Calculated properties

Crystal; Theory; Remark; Maximum Gamma-point phonon wavenumber with the LO-TO correction [1/cm]
rhombohedral chromium tribromide; PBE+D3; D3 may have made this false; 302